DFT results

## Ti4InC (space group Cmcm)
r²SCAN results
2p orbital population per C atom (occupied states): 3.4
occupied C 2p band center relative to the Fermi level: -3.72 eV

## GaLiCs2P2 (space group Ibam)
r2SCAN+rVV10 results
5p orbital population per Cs atom (occupied states): 5.9
mean energy of the filled cesium 5p states measured from the valence band edge: -9.51 eV
4s orbital population per Ga atom (occupied states): 1.0
mean energy of the filled gallium 4s states measured from the valence band edge: -6.57 eV
4p orbital population per Ga atom (occupied states): 1.9
3p orbital population per P atom (occupied states): 4.4

## ZnNi4Zr (space group F-43m)
r²SCAN results
4d orbital population per Zr atom (occupied states): 3.4
occupied Zr 4d band center relative to the Fermi level: -2.99 eV
3d orbital population per Ni atom (occupied states): 8.9
occupied Ni 3d band center relative to the Fermi level: -2.18 eV
3d orbital population per Zn atom (occupied states): 9.9
occupied Zn 3d band center relative to the Fermi level: -7.57 eV

## C6H14Cl2FeNO5 (space group P-1)
r2SCAN+rVV10 results
2p orbital population per C atom (occupied states): 2.7
mean energy of the filled carbon 2p states measured from the valence band edge: -4.76 eV
2p orbital population per O atom (occupied states): 4.8
mean energy of the filled oxygen 2p states measured from the valence band edge: -3.88 eV
3p orbital population per Cl atom (occupied states): 5.6
mean energy of the filled chlorine 3p states measured from the valence band edge: -1.34 eV

## InAu2Sr (space group P63/mmc)
r²SCAN results
5d orbital population per Au atom (occupied states): 9.7
occupied Au 5d band center relative to the Fermi level: -4.64 eV
5s orbital population per In atom (occupied states): 1.5
occupied In 5s band center relative to the Fermi level: -5.74 eV
5p orbital population per In atom (occupied states): 2.6
occupied In 5p band center relative to the Fermi level: -2.84 eV

## AlAg3Mg4 (space group P4/mmm)
r²SCAN results
4d orbital population per Ag atom (occupied states): 9.9
occupied Ag 4d band center relative to the Fermi level: -5.45 eV
3p orbital population per Al atom (occupied states): 3.1
occupied Al 3p band center relative to the Fermi level: -3.04 eV

## CaBiO5P (space group P-1)
r²SCAN results
6s orbital population per Bi atom (occupied states): 1.7
mean energy of the filled bismuth 6s states measured from the valence band edge: -7.92 eV
6p orbital population per Bi atom (occupied states): 1.4
mean energy of the filled bismuth 6p states measured from the valence band edge: -3.53 eV
3p orbital population per P atom (occupied states): 1.0
mean energy of the filled phosphorus 3p states measured from the valence band edge: -5.23 eV

## TlLiNa2Cl4 (space group Cmcm)
r2SCAN+rVV10 results
6s orbital population per Tl atom (occupied states): 1.9
mean energy of the filled thallium 6s states measured from the valence band edge: -2.72 eV
6p orbital population per Tl atom (occupied states): 0.7
3p orbital population per Cl atom (occupied states): 5.7
mean energy of the filled chlorine 3p states measured from the valence band edge: -1.41 eV